Simulation summary

Calculations on trigonal GaCr3Te6 (No. 156) with r2SCAN+rVV10 (remark: metallic, and in good metals electrons carry most of the heat) yield a Pugh's ratio B/G of 2.38, a speed of longitudinal sound waves of 3.45 km/s, a speed of sound (transverse waves) of 1.79 km/s, an average sound velocity of 2.01 km/s, a Debye temp. of 199 K and a minimal lattice thermal conductivity (k_min) of 0.43 W/mK. With r2SCAN+rVV10, we obtain for tetragonal CoCrS2 (No. 115) (temperature: 600 K) a phonon frequency at 50% of cumulative κ_lat (grain size 100 nm) of 68 1/cm and a phonon frequency at 90% of cumulative κ_lat (grain size 100 nm) of 147 1/cm. Calculations on rhombohedral CoNi2Mn (No. 166) with PBEsol+DMFT yield a maximum long-time d-shell magnetic moment in the paramagnetic phase of 3.173 μ_B and a largest unscreened (instantaneous) d-shell local moment of 3.429 μ_B. With r2SCAN+U, we obtain for rhombohedral BaMn(BO3)2 (No. 148) an average spin moment per Mn atom including induced moments of 3 μ_B. With r2SCAN, we obtain for cubic Pd2ZrGa (No. 225) an interband part of Im ε(ω) at a photon energy of 0.5 eV of 43, an interband part of Im ε(ω) at a photon energy of 0.75 eV of 44, an interband part of Im ε(ω) at a photon energy of 1 eV of 41, an interband part of Im ε(ω) at a photon energy of 1.25 eV of 21, an interband part of Im ε(ω) at a photon energy of 1.5 eV of 13 and an interband part of Im ε(ω) at a photon energy of 2 eV of 9.6. With r2SCAN, we obtain for Ti2TaMo2 (R-3m) a logarithmic derivative of the magnetic moment with respect to volume of 6.91 and an incompressibility K of 184 GPa. Calculations on monoclinic NbAsTe (No. 12) with MS-PBEl yield a theoretical E_gap of 0.0 eV. With r2SCAN, we obtain for orthorhombic Y2NiPtAl4 (No. 38) a bulk modulus B0 of 100 GPa. With r2SCAN + SOC, we obtain for fibrous red phosphorus (P) a Seebeck coefficient α (undoped, direction of maximum σ, T = 900 K) of -385 μV/K, a S (undoped, second-best conducting axis, 900 K) of 431 μV/K and an intrinsic thermopower along the third most conductive direction at 900 K of 484 μV/K. Calculations on Ca on Hf's site next to Lu on Hf's site in monoclinic HfO2 (P21/c) with HSE06 (remark: the host may rearrange around Ca_Hf–Lu_Hf(+1); the host may rearrange around Ca_Hf–Lu_Hf(0)) yield a (+1/0) level relative to the valence band maximum of 0.32 eV and a (+1/0) level's depth below the conduction band minimum of 5.37 eV. Calculations on Cs2KRuOF5 (I4mm) with r2SCAN yield an average atomic basin volume of cesium from Bader analysis of 33.8 Å³, an average atomic basin volume of potassium from Bader analysis of 17.9 Å³, an average atomic basin volume of ruthenium from Bader analysis of 11.0 Å³, an average atomic basin volume of oxygen from Bader analysis of 16.1 Å³ and an average atomic basin volume of fluorine from Bader analysis of 15.0 Å³. With r2SCAN, we obtain for monoclinic ScTi5N4 (No. 12) a spectral width of the hyperbolic regime of 0.00 eV and an average interband contribution to Im(ε) in the 800–2500 nm range of 31. Calculations on tetragonal La3Ag (No. 123) with r2SCAN yield a shear elastic modulus of 14.5 GPa, an elastic modulus (E) of 37.2 GPa, a Poisson's ratio ν of 0.29, a calculated density of 6.75 g/cc, an incompressibility K of 28.8 GPa and a universal elastic anisotropy index of 1.4. With r2SCAN, we obtain for orthorhombic Ag5Au6Sn (No. 71) a D(EF) of 0.28 per eV per atom. With PBEsol, we obtain for CaCuSi2 (Cmcm) a N(E) within ~0.4 eV of EF of 0.301 states/eV per atom. With r2SCAN with HSE06 band edges, we obtain for 3C-SiC(100) contacted by Nb6C5 (remark: this method failed its lab check) a Schottky barrier height for electrons of 0.27 eV and a Schottky barrier height for holes of 1.95 eV. Calculations on tetragonal Co5Pd4 (No. 139) with PBEsol+DMFT yield a maximum long-time d-shell magnetic moment in the paramagnetic phase of 1.728 μ_B and a largest unscreened (instantaneous) d-shell local moment of 1.927 μ_B. With revTPSS, we obtain for PdNiF6 (R-3) (remark: doubtful: it includes the strain energy of another functional's geometry) a formation energy of -1.4 eV atom⁻¹. With r2SCAN, we obtain for tetragonal YbCuSb2 (No. 129) an ε′(633 nm) of -4.8 and an absorptive part ε2 of the complex permittivity for 633 nm light of 6.6. With r2SCAN, we obtain for orthorhombic CaZnZr2N4 (No. 63) (remark: without LO-TO splitting) a maximum zone-center phonon frequency (no LO-TO splitting) of 770 1/cm. Calculations on CaLaBiFeO6 (Pc) with r2SCAN+U yield a formation energy of -2.4 eV atom⁻¹. With r2SCAN+rVV10, we obtain for amorphous Al-Y-O (cation ratio Al:Y = 91:9) (remark: a learned potential made the glass) a mass density (ρ) of 3.426 g/cc, an elastic modulus (E) of 154.677 GPa, an average cation coordination number of 4.800, a mean nearest-neighbour bond distance of 1.873 Å and a formation energy E_f of -3.289 eV atom⁻¹. Calculations on Cd substituting for Ag (site 3 of 3) in CoAg (P-3m1) (16.7% Cd) with PBEsol+DMFT yield a maximum long-time d-shell magnetic moment in the paramagnetic phase of 1.515 μ_B and a largest unscreened (instantaneous) d-shell local moment of 1.829 μ_B. Calculations on Au4Al3 (I4/mmm) with Eliashberg theory (on r2SCAN's linear response, with PBEsol's spin-orbit correction) yield a r2SCAN electronic specific heat coefficient γ, including any spin-orbit correction of 3.01 mJ/(mol K²), an anisotropic Eliashberg Tc (r2SCAN, with any spin-orbit correction) of 0.0 K, a dimensionless e-ph coupling constant of 0.36, a Tc (isotropic Migdal–Eliashberg) of 0.0 K, a r2SCAN λ⟨ω²⟩ with spin-orbit correction where applied of 68 meV² and a logarithmic moment ω_log of the Eliashberg spectral function at the r2SCAN level, after any spin-orbit correction of 6.9 meV. With PET-OMat-S+D3(BJ) (machine-learned potential), we obtain for Zn_Pt (7-fold site) in triclinic Nb4Pt5Sn5 (No. 1) (on 1 of 10 sublattice sites) a substitutional energy of 2.6 eV. With HSE06, we obtain for monoclinic Al4AsSbBi2 (No. 10) (at 1.5 GPa) a softest optical mode frequency at q = 0 (negative if unstable) of -27.30 1/cm. With r2SCAN, we obtain for orthorhombic Ba6Au2In (No. 71) a smallest gold–gold separation d_min of 2.95 Å, a shortest Ba–Au distance of 3.31 Å and a shortest Ba–In distance of 3.61 Å. Calculations on Sc4RhPt2Ag (R-3m) with r2SCAN yield a bulk modulus B0 of 133 GPa. Calculations on monoclinic V4Ga3Al (No. 6) with r2SCAN yield a shortest V–Ga distance of 2.57 Å, a smallest vanadium–vanadium separation d_min of 2.57 Å and a shortest V–Al distance of 2.59 Å. Calculations on rhombohedral Li2TeI6 (No. 148) with PET-OMat-S+D3(BJ) (machine-learned potential) yield a bulk modulus B0 of 15 GPa. Calculations on Hf3Nb3CoSb2 (P-62m) with r2SCAN yield a bulk modulus B0 of 155 GPa. Calculations on mawsonite Cu6Fe2SnS8 (temperature: 300 K) with r2SCAN yield a 3rd-order/2nd-order force ratio in percent for thermal displacements with classical statistics of 24, a percentage of the inverse lifetime of heat-carrying phonons due to four-phonon collisions of 13 and a percent of lattice heat conduction due to interband phonon tunneling of 4.